First-principles data

## Cd4TeSeS2 in No. 121
G0W0 from HSE06 results
lowest direct QP gap from one-shot GW starting from HSE06: 2.04 eV
difference between the lowest direct and fundamental band gaps (E_dir − E_g) from G₀W₀ on top of HSE06: 0.00 eV